Calculated properties

| compound | symmetry | system | theory | result |
|---|---|---|---|---|
| Hf₃Fe₂Rh | P4/mmm | - | r2SCAN meta-GGA | convex hull distance ΔE_hull 32 meV/atom; cohesive energy Ec 6.06 eV/atom; electronic density of states at the Fermi level N(EF) 0.45 per eV per atom; Sommerfeld constant without mass enhancement 6.30 mJ/(mol K²); density 12.87 g cm⁻³; formation energy per atom including spin-orbit coupling -0.426 eV/atom |
| Ta11Al4 | P2/m | - | r2SCAN meta-GGA | convex hull distance ΔE_hull 26 meV/atom; cohesive energy Ec 7.01 eV/atom; electronic density of states at the Fermi level N(EF) 0.64 per eV per atom; Sommerfeld constant without mass enhancement 22.6 mJ/(mol K²); density 13.42 g cm⁻³; formation energy per atom including spin-orbit coupling -0.225 eV/atom |
| W₃MnIr₄ | I4/mmm | - | r2SCAN meta-GGA | convex hull distance ΔE_hull 55 meV/atom; cohesive energy Ec 7.24 eV/atom; electronic density of states at the Fermi level N(EF) 0.49 per eV per atom; Sommerfeld constant without mass enhancement 9.28 mJ/(mol K²); density 19.58 g cm⁻³; formation energy per atom including spin-orbit coupling -0.282 eV/atom |
| CuAu₂PS₄ | P1 | - | r2SCAN meta-GGA | vibrational entropy S_vib at T = 50 K 50.4 J/(mol K); vibrational entropy S_vib at T = 100 K 111.2 J/(mol K); vibrational entropy S_vib at T = 200 K 204.8 J/(mol K); vibrational entropy S_vib at T = 298 K 272.8 J/(mol K); vibrational entropy S_vib at T = 600 K 403.2 J/(mol K); vibrational entropy S_vib at T = 1000 K 503.2 J/(mol K) |
| Zn₂SnGeAs₄ | I4̄ | - | r2SCAN meta-GGA | heat capacity at 50 K and constant volume 60.8 J/(mol K); heat capacity at 100 K and constant volume 125.6 J/(mol K); heat capacity at 200 K and constant volume 174.4 J/(mol K); heat capacity at 298 K and constant volume 187.2 J/(mol K); heat capacity at 600 K and constant volume 196.8 J/(mol K); heat capacity at 1000 K and constant volume 198.4 J/(mol K) |
| Cu₆RhF₁₂ | R3̄ | - | r2SCAN+U | convex hull distance ΔE_hull 138 meV/atom; electronic density of states at the Fermi level N(EF) 0.43 per eV per atom; Sommerfeld constant without mass enhancement 19.2 mJ/(mol K²); density 5.31 g cm⁻³ |
| Mg2Ge2PN3 | C2 | - | r2SCAN meta-GGA | direction-averaged CLTE at room temperature 4.667 10⁻⁶/K; Grüneisen γ(300 K) 0.761; constant-pressure heat capacity (Cp) at room temperature 150.16 J/(mol K); S(298.15 K) 139.52 J/(mol K) |
| Ag₂AuGa₈ | C2/m | - | r2SCAN meta-GGA | convex hull distance ΔE_hull 105 meV/atom; cohesive energy Ec 2.86 eV/atom; electronic density of states at the Fermi level N(EF) 0.29 per eV per atom; Sommerfeld constant without mass enhancement 7.6 mJ/(mol K²); density 7.90 g cm⁻³; formation energy per atom including spin-orbit coupling 0.036 eV/atom |
| YPd₂P₂ | I4/mmm | - | r2SCAN meta-GGA | convex hull distance ΔE_hull 46 meV/atom; cohesive energy Ec 4.84 eV/atom; electronic density of states at the Fermi level N(EF) 0.24 per eV per atom; Sommerfeld constant without mass enhancement 2.80 mJ/(mol K²); density 7.34 g cm⁻³ |
| Pt-alloyed CoAl (Pt site fraction 5/10 on the Co sublattice) | - | - | r2SCAN meta-GGA | reaction volume change ΔV/V0 (elements → compound) -9.42 %; formation enthalpy -0.806 eV/atom; E(compound) − E(competing phases) 0.020 eV/atom |
| Ti₂CrCoPt₂Al₂ | Pmmm | +0.75% uniaxial strain along [100] | PBEsol+DMFT | electronic specific heat coefficient Cel/T 14.536 mJ/(mol K²) |
| TiWAu | P3̄m1 | - | PBEsol+DMFT | electronic specific heat coefficient Cel/T 7.263 mJ/(mol K²) |